1. Dy2Mn12P7 (space group P-6): DFT (r2SCAN) energy above the hull (EAH) 0.0 meV per atom, density of states at the Fermi level 0.53 per eV per atom, unrenormalised electronic heat capacity coefficient 26.2 mJ/(mol K²), density 6.75 g/cm^3, μ_net without 4f moments 0.00 μB per formula unit
2. hexagonal Co₂TaGa (space group P6₃/mmc, no. 194): DFT (r2SCAN) energy above the hull (EAH) 137 meV per atom, cohesive energy (E_coh) 5.30 eV atom⁻¹, density of states at the Fermi level 0.28 per eV per atom, unrenormalised electronic heat capacity coefficient 2.60 mJ/(mol K²), density 11.34 g/cm^3, heat of formation with spin-orbit effects included -0.233 eV atom⁻¹